DFT results

Task: estimate the GGA-PBE result for WO2 (P21/c).
Answer: unit cell volume (Z = 4) 122.2 Å³